We ran DFT-PBEsol on orthorhombic NiGe (Pnma, #62) and found that its unit cell volume (8 atoms) is 104.9 Å³.